Calculated properties

| Formula | Symmetry | Theory | Unscreened plasma energy of free electrons [eV] | Lowest plasmon [eV] | Sunlight absorbed by an opaque piece [%] | Daylight through a 10 nm film [%] | Width of hyperbolic range [eV] | Mean interband ε2 from 800 to 2500 nm |
|---|---|---|---|---|---|---|---|---|
| ScTiSi | P6̄2m | r²SCAN | 1.96 | 16.46 | 48 | 27 | 0.00 | 31 |